Simulation summary

Compound; Space group; Method; Result
SrInGeH; P3m1; r²SCAN+rVV10; "conventional cell volume 86.16 Å³; number of atoms in the cell 4"
Na6BaI8; Fm-3m, No. 225; r2SCAN; "cell volume 2245 Å³; number of atoms in the cell 60; volume per atom 37.42 Å³"
VTi2Si6; Fmmm; PBE; volume of the conventional unit cell (Z = 4) 500.0 Å³
Ti2NbTl; P4/mmm; r2SCAN; "volume of the conventional unit cell 74.12 Å³; number of formula units Z 1; volume per atom 18.53 Å³"
HfZrIr2Sb2; Pm; r2SCAN; "unit cell volume 503.5 Å³; number of formula units Z 4"
Ca2GaSnN; P21/m; r2SCAN; "cell volume 223.7 Å³; number of atoms in the cell 10; volume per atom 22.37 Å³"
NbSe3; P21/m; r²SCAN+D3(BJ); cell volume (8 atoms) 169.7 Å³
Sc4IrBi; P21/m; r2SCAN; unit cell volume (Z = 2) 266.5 Å³
ST12 germanium; -; PBEsol; "unit cell volume 246.2 Å³; number of atoms in the cell 12; volume per atom 20.52 Å³"
Ti2NbVN4; Cmmm; PBEsol; cell volume V (Z = 2) 150.3 Å³
Cd3HgTe4; P-43m, No. 215; GAM; cell volume (8 atoms) 310.2 Å³
Cu2Au; Immm, No. 71; rSCAN; cell volume V (6 atoms) 81.38 Å³
RhAs4; C2/c, No. 15; r²SCAN+rVV10; "unit cell volume 398.0 Å³; number of formula units Z 4"
Sn2GeSe6; R-3, No. 148; r²SCAN+rVV10; "unit cell volume (hexagonal axes) 681.3 Å³; number of atoms in the cell 27"
SrWBS5; P-1, No. 2; r2SCAN; "unit cell volume 1406 Å³; number of atoms in the cell 64; volume per atom 21.97 Å³"
Rb2BeCl4; P21/m; PBE; "cell volume V 440.6 Å³; number of formula units Z 2; volume per atom 31.47 Å³"
MgHf2Pd3; P4/mmm, No. 123; PET-OMat-S (machine-learned potential); conventional cell volume (6 atoms) 107.9 Å³
In3GaAl2P6; Cm; PET-OMAD-S (machine-learned potential); unit cell volume (Z = 2) 545.3 Å³
Lu2Co3NiSi4; I212121; PBEsol; unit cell volume (40 atoms) 552.2 Å³
ScRh3Ge2; P63/mmc, No. 194; r2SCAN; "unit cell volume 181.7 Å³; number of formula units Z 2"
Ag2CuPS4; I-4; r2SCAN; "cell volume V 318.7 Å³; number of atoms in the cell 16; volume per atom 19.92 Å³"
LaTi2Zn9; R-3m; r2SCAN; unit cell volume (hexagonal axes, Z = 3) 583.9 Å³
Mg3NiSi2O8; Pmc21, No. 26; PBE+U; "unit cell volume 296.2 Å³; number of atoms in the cell 28; volume per atom 10.58 Å³"
AlCo3Pt2; P2/m, No. 10; PET-OMat-S (machine-learned potential); unit cell volume (Z = 1) 77.84 Å³
CaPt2Cd; Fm-3m, No. 225; r2SCAN; conventional cell volume (Z = 4) 301.7 Å³
Fe13Ge3; Pm-3m, No. 221; r2SCAN; "cell volume V 192.6 Å³; number of atoms in the cell 16"
Mn3Si2; R-3m, No. 166; AM05; "volume of the conventional unit cell (hexagonal axes, 30 atoms) 364.2 Å³; volume per atom 12.14 Å³"
Sr2AlSbO6; Fm-3m; r2SCAN; unit cell volume (Z = 4) 469.9 Å³
Ag2CdGeS4; I-4, No. 82; vdW-DF2; unit cell volume (16 atoms) 421.0 Å³
InAl3AsPSb2; Cm, No. 8; r2SCAN; "unit cell volume 426.0 Å³; number of formula units Z 2"
Ba2ZrHfO6; P4/mmm, No. 123; SCAN; "volume of the conventional unit cell 145.7 Å³; number of formula units Z 1; volume per atom 14.57 Å³"
epsilon1-copper germanide; Pmmn, No. 59; MACE-MPA-0 (machine-learned potential); unit cell volume (Z = 2) 102.9 Å³